DFT results

Q: What does r²SCAN+rVV10 give for SrAl4Se7 in Pmn2_1, #31?
A: The mean Bader atomic volume of strontium is 23.6 Å3, the mean Bader atomic volume of aluminum is 6.1 Å3 and the mean Bader atomic volume of selenium is 38.0 Å3.

Task: estimate the DFT-r2SCAN result for Co2PdPt4Cu in P4mm, #99.
Answer: mean Bader atomic volume of cobalt 9.9 Å3, mean Bader atomic volume of palladium 14.1 Å3, mean Bader atomic volume of platinum 16.6 Å3 and mean Bader atomic volume of copper 10.1 Å3

Task: estimate the DFT-r2SCAN result for BaAu3Al in Immm, #71.
Answer: mean Bader atomic volume of barium 26.7 Å3, mean Bader atomic volume of gold 29.5 Å3 and mean Bader atomic volume of aluminum 7.9 Å3

Q: What does r²SCAN+rVV10 give for BaZr4S8 in R-3m, #166?
A: The mean Bader atomic volume of barium is 29.2 Å3, the mean Bader atomic volume of zirconium is 12.7 Å3 and the mean Bader atomic volume of sulfur is 30.4 Å3.

Task: estimate the DFT-r2SCAN result for VFeZn2 in I4/mmm.
Answer: mean Bader atomic volume of vanadium 11.4 Å3, mean Bader atomic volume of iron 13.4 Å3 and mean Bader atomic volume of zinc 14.0 Å3

Task: estimate the DFT-r2SCAN result for β-zirconium oxide phosphate.
Answer: mean Bader atomic volume of zirconium 9.9 Å3, mean Bader atomic volume of phosphorus 2.8 Å3 and mean Bader atomic volume of oxygen 15.8 Å3

Q: What does r²SCAN+rVV10 give for YSbSe3 in P2_1/m, #11?
A: The mean Bader atomic volume of yttrium is 15.4 Å3, the mean Bader atomic volume of antimony is 23.1 Å3 and the mean Bader atomic volume of selenium is 34.4 Å3.

Task: estimate the DFT-r2SCAN result for ZnSc4N3 in P6_3/mmc, #194.
Answer: mean Bader atomic volume of zinc 26.8 Å3, mean Bader atomic volume of scandium 9.8 Å3 and mean Bader atomic volume of nitrogen 14.3 Å3